crystal & space group & method & remark & net moment [μB/formula unit] \\
\hline
NaCrSe2 & R-3m & LDA & - & 3.0 \\
OsTlBr$_{6}$ & #166 & LDA & - & 0.00 \\
CoPt$_{2}$ & #186 & r2SCAN & - & 0.00 \\
gadolinium scandate (GdScO$_{3}$) & #156 & WC & another spin order may be lower & 7.0 \\
NpAsTe & #129 & OFR2 & other calculations of this phase find no net moment & 3.53 \\
CaNb$_{4}$Pd$_{2}$ & #65 & r2SCAN & - & 0.00 \\
rhombohedral chromium(III) chloride & - & r²SCAN+rVV10 & the magnetic order is undecided & 3.0 \\
PaTe$_{2}$ & #164 & PBEsol & the magnetic order is undecided & 1.00 \\
NbVAu$_{2}$Al$_{2}$ & #12 & PBEsol & another spin order may be lower & 1.67 \\
MgMnBr6 & P312 & TASK & another spin order may be lower & 3.00 \\
Mn$_{3}$FeB$_{3}$C & #6 & HSE06 & doubtful: it relaxed to a cell whose proportions differ from the given one's by over 8%; another spin order may be lower & 11.94 \\
Nb$_{2}$AlC MAX phase & - & r2SCAN & - & 0.00 \\
NaAl3V2O9 & P-3 & r2SCAN & the magnetic order is undecided & 2.00 \\
BaAu$_{3}$GaS$_{4}$ & #15 & r2SCAN & - & 0.00 \\
Ir7Zn & Fm-3m & r2SCAN & - & 0.00 \\
NaKNiF$_{4}$ & #107 & LDA+U & another spin order may be lower & 2.00 \\
Rb$_{3}$Pb$_{3}$Bi & #161 & r2SCAN & - & 0.00 \\
Mg$_{8}$(TeO$_{4}$)(SO$_{4}$)$_{7}$ & #35 & PBEsol & - & 0.00 \\
Cs$_{2}$AcNpSe$_{4}$ & #10 & r²SCAN+rVV10 & - & 4.0 \\
Y$_{5}$PdAu$_{4}$Ga$_{30}$ & #83 & r2SCAN & - & 0.00 \\
Th2Ni3 & Cmcm & PBE & - & 0.00 \\
double perovskite MgGd$_{2}$TiO$_{6}$ & - & PBE+U & other calculations of this phase find no net moment & 14.0 \\
Y$_{2}$CdGa$_{3}$Ge & #164 & PBEsol & - & 0.00 \\
W$_{2}$VSe$_{6}$ & #12 & HSE06 & another spin order may be lower & 1.16 \\
K2MnPt2 & Ibam & r2SCAN & - & 0.00 \\
Cs$_{6}$KBi$_{3}$F$_{20}$ & #42 & r²SCAN+rVV10 & - & 0.00 \\
KEuGeS$_{4}$ & #4 & B3LYP & - & 6.00 \\
CuBrCl & P2/m & LDA & - & 0.00 \\
VFeF$_{6}$ & #148 & optB88-vdW+U+SOC & - & 3.00 \\
Li$_{2}$TaSbO$_{6}$ & #148 & r²SCANh & - & 0.00 \\
cubic strontium titanate & - & r²SCANh & - & 0.00 \\
Pd$_{5}$PtSi & #123 & r2SCAN & - & 0.00 \\